Simulation summary

Within PBEsol0, B1 SrSe (P = 8 GPa) is found to have a calculated minimum direct energy gap of 4.291 eV. In experiments on SrSe (NaCl structure, Fm-3m) at ambient pressure, the smallest direct gap is 4.47 eV (2 K, at X).

Within r2SCAN+rVV10, rhombohedral KNbO3 (P = 4 GPa) (remark: doubtful) is found to have a hole eff. mass (directional harmonic avg.) of 1.446 m0.

BaMgMo2O8 in P-3m1, trigonal was studied in hybrid DFT (HSE06), where its calculated minimum direct energy gap equals 5.77 eV.

Within DFT (r2SCAN), NiPtAs in P-62m is found to have a ρ of 12.58 g/cc, a crystal binding energy relative to isolated atoms of 4.47 eV/atom and a density of states at the Fermi energy of 0.822 per eV per atom.

Within DD-r2SCANH with spin-orbit coupling, Na2LiNbS4 in I-4, tetragonal is found to have a calculated VBM–CBM gap of 4.3 eV.

Sc2Al3C3N in P63/mmc, hexagonal was studied in DFT (PBE), where its ρ equals 3.47 g/cc, its crystal binding energy relative to isolated atoms equals 5.87 eV/atom and its density of states at the Fermi energy equals 0.02 per eV per atom.

AgSn3 in P-3m1, trigonal (at the lattice parameters of AgIn3) was studied in DFT (PBEsol), where its bulk resistivity × MFP, c direction equals 11.17 10⁻¹⁶ Ω m².

CsCuO in Pnma was studied in DFT (r2SCAN), where its heat of formation equals -1.1 eV/atom.

MgCN2 in P63/mmc was studied in DFT (r2SCAN), where its ρ equals 2.46 g/cc, its energy relative to competing phases equals -316 meV atom⁻¹ and its crystal binding energy relative to isolated atoms equals 5.48 eV/atom.

Within DFT (PBEsol), WIr2Ag in P4/mmm, tetragonal (remark: without LO-TO splitting) is found to have a highest-frequency Γ mode without LO–TO splitting of 190 cm^-1.

Within DFT (PBEsol), C in Fd-3m (at 4 GPa) (remark: without LO-TO splitting) is found to have a highest-frequency Γ mode without LO–TO splitting of 1317 cm^-1. In experiments on C (diamond, Fd-3m) at ambient pressure, the highest zone-centre phonon is 1331 cm⁻¹ (Raman).

Within DFT (r2SCAN), KBa4B3N6 in Im-3m, cubic is found to have a heat of formation of -1.2 eV/atom.